Simulation summary

orthorhombic Ca2MnO4 (Pbam) was studied in r²SCAN+U, where its minimum manganese–oxygen bond distance d_min equals 1.87 Å and its minimum calcium–oxygen bond distance d_min equals 2.28 Å. InAs0.625P0.375/In0.625Al0.375P on In0.875Ga0.125P(001) was studied in HSE06+SOC, where its band offset CBM(In0.625Al0.375P) − CBM(InAs0.625P0.375) equals 0.803 eV, its band offset VBM(InAs0.625P0.375) − VBM(In0.625Al0.375P) equals 0.548 eV, its theoretical bandgap of InAs0.625P0.375 equals 0.704 eV and its theoretical bandgap of In0.625Al0.375P equals 2.055 eV. In on Cd's site in Cd2P6O17 (P21/c) (in the growth that favours it most) was studied in r²SCAN with HSE06 band edges (remark: By its imaginary polar vibration the perfect crystal would distort at 0 K, and these numbers are for the undistorted form), where its defect formation energy at mid-gap equals 0.24 eV. monoclinic Cs2(SeH)I (P21/m) was studied in r²SCAN+rVV10, where its Vzz at the H nucleus equals 1.69 ×10²¹ V/m², its H quadrupolar asymmetry parameter ηQ equals 0.01, its abs(CQ) for H equals 0.117 MHz, its highest zero-field quadrupole resonance frequency of the H nuclei equals 0.088 MHz, its Vzz at the Se nucleus equals 43.4 ×10²¹ V/m² and its Se quadrupolar asymmetry parameter ηQ equals 0.01. triclinic Ca5Al2Si3O14 (P1) was studied in hybrid DFT (HSE06), where its theoretical minimum direct band gap equals 5.83 eV. Within WC, Fe2Co3Ge (P-3m1) (-3% uniaxial strain along [0001]) is found to have a density of states within about 0.2 eV of the Fermi energy of 0.866 states/eV per atom, a spin polarisation in the vicinity of the Fermi level of -57.82 % and a largest local magnetic moment (spin contribution) of 2.759 μ_B. Within DFT (PBEsol), rhombohedral CaY2TiO6 (R3) is found to have a lowest ω_opt(Γ) (< 0 if imaginary) of 151.6 cm-1, an average high-frequency dielectric constant of 4.594, a directionally averaged long-wavelength refractive index of 2.143 and a birefringence Δn (ne − no) of -0.069. Within DFT (r2SCAN), the (101) surface plane of tetragonal Mg3Ag4 (I4/mmm) (terminated by half a plane of Mg over Mg and Ag) is found to have a work function Φ of 3.68 eV. Within hybrid DFT (HSE06), K2NiF4-type Ca2SiO4 (applied [001]–[100] shear of +4.5%) is found to have a lowest ω_opt(Γ) (< 0 if imaginary) of 196.3 cm-1. B2 CoAl was studied in DFT (r2SCAN), where its total magnetic moment per atom equals 0.00 μB/atom. Within DFT (r2SCAN), tetragonal Pt2Ge (P4/nmm) is found to have an average atomic basin volume of platinum from Bader analysis of 17.9 Å^3 and an average atomic basin volume of germanium from Bader analysis of 11.8 Å^3. Within hybrid DFT (HSE06), trigonal ordered NaAgGa0.25Al1.75O4 (P3m1) is found to have a theoretical Eg (with SOC) of 3.54 eV, a ρ_calc of 5.22 g/cc and a decomposition energy (negative if stable) of 28 meV atom⁻¹. AuSnSb2 (Cmmm) was studied in DFT (PBEsol), where its formation energy from the elements equals -0.05 eV/atom. rhombohedral CdIn4P4Se (R3m) was studied in evGW0@r²SCAN, where its theoretical minimum direct energy gap equals 1.227 eV. orthorhombic CaAg2Au10 (Fmmm) was studied in DFT (r2SCAN), where its minimum silver–gold bond distance d_min equals 2.74 Å, its NN Au–Au separation equals 2.77 Å and its minimum calcium–gold bond distance d_min equals 3.25 Å. Within r²SCAN with HSE06 band edges, AlSb(110) covered by IrSn2 (remark: this method failed its lab check) is found to have a barrier height ΦBn of 1.08 eV and a barrier height ΦBp of 0.49 eV. Within DFT (r2SCAN), rhombohedral YNi2Cu (R-3m) is found to have a lightness (L*) of 81, an a* value of 1, a b* (CIELAB color) of 1 and a C* (CIELAB color) of 2. Within DFT (r2SCAN), the (210) surface plane of cubic Nb3Sn is found to have a work function Φ of 4.10 eV. Within DFT (r2SCAN), monoclinic Ag2PdCr2S6 (C2/m) (remark: without LO-TO splitting) is found to have an ω_max(Γ) of 392 cm-1. VNi2Ir (I-4m2) was studied in DFT (r2SCAN), where its theoretical Eg (with SOC) equals 0.00 eV. Within DFT (r2SCAN), tetragonal Mn4NbGa3 (I4/mmm) is found to have a formation energy from the elements of -0.22 eV/atom. Within DFT (PBEsol), orthorhombic Sc3HfCo4 (Pmmm) (antiferromagnetic order between adjacent (010) planes) is found to have an average volume per atom of 14.6 Å³ per atom. Within r²SCAN+SOC, FeNiCuGe2 (Pmma) is found to have a mL(Ni) with spins along the c direction of 0.010 μ_B. The (110) surface plane of monoclinic Ti2Ru3Ni2Al3 (C2/m) (8.0 Å slab) was studied in SCAN+rVV10, where its work function Φ equals 4.58 eV.